compound  space group  system  theory  remark  result
AuMgO₂  #65  -  r2SCAN with spin–orbit coupling  The undoped crystal's own electrons and holes change the coefficient by 10 μV/K or more up to 10²⁰ per cm³ at 300 K, up to 10²⁰ at 600 K and up to 10²¹ at 900 K, and the second set's often at heavier doping and lower temperature too. Those values, of which some even have their sign reversed, hang on the overlap, and on giving electrons and holes the same relaxation time. r2SCAN can close a real gap. HSE06 gives these bands a gap of 0.37 eV  undoped Seebeck coefficient at room temperature -27 uV/K; undoped Seebeck coefficient at 600 K 1 uV/K; undoped Seebeck coefficient at 900 K 27 uV/K
AgCuF₆  #148  -  DFT-PBEsol  -  lowest optical phonon frequency at Γ (imaginary shown as negative) 85.60 cm⁻¹
Hg2ZnS3  Cmc21  S on Zn's site  DD-RSH-CAM  -  charge-state transition level (+1/0) referenced to the VBM 1.07 eV; charge-state transition level (+1/0) under the CBM 0.53 eV
Ca₂LaO₆Ta  #7  -  DFT (r2SCAN)  -  energy of the self-trapped electron level below the conduction band edge 1.71 eV; electron self-trapping energy 0.62 eV; depth of the self-trapped electron level on Ta 1.71 eV
manganous chloride  #166  -  hybrid DFT (HSE06)  -  theoretical single-layer band gap 4.67 eV
F-43m HoNiSb(110) on P-43m Cu₃TaS₄(110)  -  -  r2SCAN+rVV10  -  work per unit area to separate the interface into two free surfaces 1.62 J/m2; closest atomic contact across the interface 2.25 angstrom; interfacial dipole energy -0.32 eV
CrIr₄PdRh₂  #115  -  PET-OMat-S (machine-learned potential)  -  GH 160.7 GPa; E_Hill 403.1 GPa; elastic stiffness c11 426.8 GPa; elastic stiffness c12 200.8 GPa; elastic stiffness c13 191.9 GPa; elastic stiffness c33 438.6 GPa
FeLa₂LiO₆  #148  -1.5% axial strain in the [0001] direction  HISS  not the ground state  electron band mass 1.54 m₀
Br₅PuTl  #15  -  r2SCAN+rVV10  -  magnetic moment on the plutonium atom 4.03 Bohr magnetons
NbRhGa  P-6m2  -  DFT (r2SCAN)  -  unscreened free-carrier plasma energy ħω_p 5.63 eV; minimum principal-axis bare plasma energy ħω_p,min 4.66 eV; ħω of the lowest plasmon 13.65 eV; solar absorptivity of the opaque material 42 %; visible light transmittance of a 10 nm film 13 %; width of the hyperbolic frequency range 0.04 eV
In₃MgSr  #119  -  DFT (r2SCAN)  -  rigidity modulus 28.0 GPa; elastic modulus (E) 68.7 GPa; Poisson's ratio (μ) 0.23; density ρ 5.43 g cm⁻³; inverse volume compressibility 42.1 GPa; A^U 0.10
La2AsSe  P4/mmm  -  DFT (r2SCAN)  -  phonon-limited basal-plane resistivity at room temperature 21.25 μΩ·cm; c-axis resistivity due to electron-phonon scattering at room temperature 20.36 μΩ·cm; electron-phonon coupling strength λ 0.250; electron mean free path λ (300 K) 10.03 nm